DFT results

r2SCAN gives Mg6AuZn5 (space group P2/m) a hyperbolic window width of 0.00 eV and a ⟨ε_2^inter⟩ (800–2500 nm) of 59. r2SCAN gives K2AgYb3S6 (space group C2/m) (remark: doubtful: a missing or small moment may come from starting with too little spin, or none) a density of states within about 0.4 eV of the Fermi energy of 2.675 states/eV per atom. r2SCAN predicts that the (210) surface plane of Mn2CoAl (space group F-43m) has a surface energy per unit area of 2.27 J/m^2. r2SCAN+rVV10 gives InP2S6 (space group R3) a free-carrier plasma frequency of 1.49 eV, an rms Fermi velocity ⟨v_F²⟩^(1/2) of 1.88 ×10⁵ m/s, a product of resistivity and mean free path of 45.0 ×10⁻¹⁶ Ω m², a minimum plasma energy ħω_p of 0.65 eV, a maximum plasma frequency of 1.77 eV and a resistivity scaling figure of merit ρλ for the best axis of 32.7 ×10⁻¹⁶ Ω m². r2SCAN gives Dy5Ni2Sb (space group I4/mcm) a reflectance (λ = 450 nm) of 44 %, a reflectance (λ = 550 nm) of 51 %, a reflectance (λ = 633 nm) of 54 % and a reflectance (λ = 650 nm) of 54 %. PBEsol gives La3Ni2N6 (space group I4/mmm) (remark: not the ground state; doubtful) a volume per atom of 13.6 A^3/atom. r2SCAN gives tetragonal diiron boride (space group I4/mcm) (remark: without LO-TO splitting) a highest optical phonon frequency at Γ of 577 cm⁻¹. r2SCAN + SOC gives (C2H5N4)(NO3) (space group Cc) a valence-band spin splitting of 0.00 meV and a spin splitting of the conduction band of 0.00 meV. r2SCAN gives V6PtAu (space group Pm-3) an imaginary dielectric function ε_2 (interband only) at 0.5 eV of 92, an imaginary dielectric function ε_2 (interband only) at 0.75 eV of 61, an imaginary dielectric function ε_2 (interband only) at 1 eV of 51, an imaginary dielectric function ε_2 (interband only) at 1.25 eV of 47, an imaginary dielectric function ε_2 (interband only) at 1.5 eV of 48 and an imaginary dielectric function ε_2 (interband only) at 2 eV of 35. r2SCAN+rVV10 predicts that ordered Cd0.5Zn0.5Te0.5Se0.5 (space group R3m) has an E_above_hull of 32 meV per atom, a cohesive energy of 2.70 eV atom⁻¹, a D_calc of 5.65 g/cm³ and a formation energy per atom including spin-orbit coupling of -0.635 eV atom⁻¹. r2SCAN+rVV10 predicts that Sb2Te2Se(0001) grown on calcium selenide (100) has a work of separation (WoS) of 0.31 J/m^2, a minimum atom–atom distance between film and substrate of 3.53 Å and an interface dipole barrier of 0.25 eV. r2SCAN shifted to the HSE06 gap + SOC gives C3H7Br2NO2Pb (space group P21/c) a refractive index at 589 nm normal to the ab plane of 1.97, a refractive index along the b axis at 589 nm of 2.01 and a refractive index n along [100] at λ = 589 nm of 2.32.